First-principles data

* orthorhombic Ag1 Ca1 Sr1 Te3 (Cmcm, No. 63): r²SCAN+rVV10 principal EFG component V_zz at the Sr site -2.33 ×10²¹ V/m², (V_xx − V_yy)/V_zz at the Sr site 0.38, magnitude of C_Q(Sr) 17.2 MHz, maximum strontium nuclear quadrupole resonance (NQR) frequency 2.83 MHz, principal EFG component V_zz at the Ca site -0.46 ×10²¹ V/m², (V_xx − V_yy)/V_zz at the Ca site 0.00
* Ce2Sm2C2I2Br3 (C2/m): r²SCAN+rVV10 principal EFG component V_zz at the C site -2.52 ×10²¹ V/m², (V_xx − V_yy)/V_zz at the C site 0.04, principal EFG component V_zz at the I site -8.93 ×10²¹ V/m², (V_xx − V_yy)/V_zz at the I site 0.53, magnitude of C_Q(I) 148 MHz, maximum iodine nuclear quadrupole resonance (NQR) frequency 42.4 MHz